Compound & Space group & System & Method & Remark & Result \\
\hline
trigonal SiTe2 (0001) on a cubic ZnS (111)B substrate, fit 3 & - & - & r2SCAN+rVV10 with HSE06 band edges & this method failed a lab check: a barrier's change between two metals on one substrate & barrier height ΦBn 2.92 eV; barrier height ΦBp 0.484 eV \\
Pt5Ga & Cmmm & - & DFT-r2SCAN & - & N(E) within ~0.2 eV of EF 0.813 states/eV per atom \\
La2TiIr3Ge4 & P-4m2 & - & DFT-r2SCAN & - & La 5d orbital occupancy per atom 2.1; lanthanum 5d band centre (filled states only, Fermi level at zero) -2.73 eV; La 4f orbital occupancy per atom 0.2; lanthanum 4f band centre (filled states only, Fermi level at zero) -1.70 eV; Ti 3d orbital occupancy per atom 2.8; titanium 3d band centre (filled states only, Fermi level at zero) -1.61 eV \\
Na3AsF6 & P2_1/c, No. 14 & - & DFT-r2SCAN & - & VB1–VB2 splitting 0.00 eV \\
Rb2PdAuO4 & Amm2, No. 38 & - & DFT-r2SCAN & - & hull distance 37 meV atom⁻¹; cohesive energy 3.46 eV/atom; calculated density 5.21 g/cm^3; energy of formation including the spin-orbit interaction -0.924 eV/atom \\
CdIn2SnAs4 & I-42m, No. 121 & mobile holes (h⁺) & HSE06 + spin-orbit coupling & - & thermopower at 300 K for a doping level of 1e+18 cm⁻³ 414 μV/K; thermopower at 300 K for a doping level of 1e+19 cm⁻³ 233 μV/K; thermopower at 300 K for a doping level of 1e+20 cm⁻³ 94 μV/K; thermopower at 300 K for a doping level of 1e+21 cm⁻³ 38 μV/K \\
SrLaMnO4 & I4mm, No. 107 & - & DFT-HSE06 & - & calculated energy gap for one spin direction 4.22 eV \\
HgBeSe2 & Pna2_1, No. 33 & Li-for-Be substitution & r2SCAN with HSE06 band edges & further charges may be stable & trap level Et − Ev (0/-1) 0.33 eV; trap depth Ec − Et (0/-1) 1.59 eV \\
WPtS3Te & P3m1, No. 156 & - & DFT-PBEsol & doubtful: it includes the strain energy of another functional's geometry & ΔEf -0.3 eV/atom \\
CePaO4 & R-3m & - & DFT-r2SCAN & - & ΔEf -4.0 eV/atom \\
Si2BAs & I-42d & - & HSE06 + spin-orbit coupling & - & 300 K intrinsic carrier concentration 1.2e+14 cm^-3; 600 K intrinsic carrier concentration 1.4e+17 cm^-3; 900 K intrinsic carrier concentration 2e+18 cm^-3 \\
Ti4AlGe7 & I-4m2, No. 119 & - & DFT-r2SCAN & metallic, and in good metals electrons carry most of the heat & bulk modulus divided by modulus of rigidity 1.35; longitudinal elastic wave velocity (vl) 6.13 km s⁻¹; vt 3.74 km s⁻¹; average acoustic velocity 4.13 km s⁻¹; T_Debye 489 K; κ_min 1.2 W/m-K \\